Computed values

mBEEF run on PdTe2 (P-3m1) finished: cell volume V = 71.08 Å³, number of formula units Z = 1
HSE06 run on Li1 P1 Sr1 (P-6m2, no. 187) finished: cell volume V = 67.02 Å³, number of formula units Z = 1
r²SCAN run on B1 Cu1 Pt3 (C2/m, no. 12) finished: cell volume V (20 atoms) = 276.8 Å³
PBE run on RbLi2CuS2 (P-6m2) finished: cell volume V (6 atoms) = 125.4 Å³
HSE06 run on Mg1 N2 Sc4 Ti2 Zn1 (I4/mmm, no. 139) finished: cell volume V = 325.1 Å³, number of atoms in the cell = 20
AM05 run on cubic perovskite RbCoF3 finished: cell volume V (Z = 1) = 69.10 Å³, volume per atom = 13.82 Å³
r²SCAN run on Al2 Cu1 Pt1 (Cmmm, no. 65) finished: cell volume V = 109.9 Å³, number of formula units Z = 2
r2SCAN+rVV10 run on S6 Sb1 Sc3 (R-3, no. 148) finished: cell volume V (hexagonal axes) = 1324 Å³, number of formula units Z = 6, volume per atom = 22.06 Å³
r²SCAN run on Ag1 Au1 B1 In1 S4 (I-4, no. 82) finished: cell volume V = 320.4 Å³, number of atoms in the cell = 16
r²SCAN run on C4 Mo1 Ta3 (Pm-3m, no. 221) finished: cell volume V = 87.44 Å³, number of atoms in the cell = 8
PBE run on 4H-Si (P6_3/mmc, no. 194) finished: cell volume V = 163.4 Å³, number of atoms in the cell = 8
PET-OMat-S (machine-learned potential) run on Ag1 Sb3 V2 (P-4m2, no. 115) finished: cell volume V (6 atoms) = 118.5 Å³
PBE run on Fe1 Se4 Ta1 (Cmmm, no. 65) (remark: not the ground state) finished: cell volume V = 257.3 Å³, number of atoms in the cell = 12
PBEsol run on Ga1 Pb1 Pt4 Y2 (P-31m, no. 162) finished: cell volume V = 465.6 Å³, number of formula units Z = 3, volume per atom = 19.40 Å³
r²SCAN run on Al2 In1 N3 (P3m1, no. 156) finished: cell volume V (6 atoms) = 72.35 Å³
PBE+D3 run on Cs1 F2 Rb1 (R-3m, no. 166) finished: cell volume V (hexagonal axes) = 312.7 Å³, number of formula units Z = 3, volume per atom = 26.06 Å³
r²SCAN run on Ba2 O6 Pb1 Sn1 (C2/m, no. 12) finished: cell volume V = 298.6 Å³, number of formula units Z = 2, volume per atom = 14.93 Å³
PBE0 run on Cd1 Ge2 O1 S6 Sr2 (P-42_1m, no. 113) finished: cell volume V = 585.1 Å³, number of formula units Z = 2
HSEsol run on Ag1 Au1 Ba1 Mg1 (R3m, no. 160) finished: cell volume V (hexagonal axes, Z = 3) = 326.3 Å³
PBEsol run on Co1 Ir1 W1 (Imma, no. 74) finished: cell volume V = 161.2 Å³, number of atoms in the cell = 12
PBEsol run on Ga2 Hf2 O7 (C2/m, no. 12) finished: cell volume V = 270.4 Å³, number of formula units Z = 2, volume per atom = 12.29 Å³
PET-OMAD-S+D3(BJ) (machine-learned potential) run on Li2HgSiSe4 (I-42m) finished: cell volume V = 358.6 Å³, number of atoms in the cell = 16, volume per atom = 22.42 Å³
r²SCAN run on O4 Ti3 (I4/mmm, no. 139) finished: cell volume V (14 atoms) = 138.7 Å³, volume per atom = 9.910 Å³
PBEsol run on Ga3Al2N5 (Cm) finished: cell volume V = 220.1 Å³, number of atoms in the cell = 20
PET-OMat-S (machine-learned potential) run on Ca2 Cd1 Rh3 (R-3m, no. 166) finished: cell volume V (hexagonal axes, 18 atoms) = 350.9 Å³, volume per atom = 19.50 Å³
rigid-ion Morse (force field) run on Ge1 O4 Zn2 (Imma, no. 74) finished: cell volume V (56 atoms) = 571.9 Å³, volume per atom = 10.21 Å³
PBEsol run on MgAs2O4 (C2/m) (remark: doubtful: two programs disagree under PBEsol) finished: cell volume V (14 atoms) = 198.8 Å³, volume per atom = 14.20 Å³
r2SCAN+rVV10 run on Cl6 In1 Pb1 Tm1 (P-31c, no. 163) finished: cell volume V = 568.3 Å³, number of atoms in the cell = 18, volume per atom = 31.57 Å³
PBEsol run on KAg2RhF6 (R-3) finished: cell volume V (hexagonal axes) = 464.4 Å³, number of formula units Z = 3
PET-OMAD-S (machine-learned potential) run on CdZn3S3Se (Pmm2) finished: cell volume V (8 atoms) = 170.2 Å³, volume per atom = 21.28 Å³
r2SCAN+rVV10 run on CuPdTe3 (C2/m) finished: cell volume V = 482.8 Å³, number of formula units Z = 4
LDA run on gamma-GeTe (remark: doubtful) finished: cell volume V (Z = 4) = 199.6 Å³